Calculated properties

Crystal	Space group	Case	Method	Volume [Å³/atom]
TaCoRhZn	F-43m	-	DFT-r2SCAN	14
Ba2Pb4HfO8	I4/mmm	at a pressure of 3 GPa	SG4	18
Pt2Cu3	R-3m	under biaxial strain of -1.2% in the (0001) plane	r²SCAN+D3(BJ)	13
In4Sb3N	P-43m	-	DFT-r2SCAN	29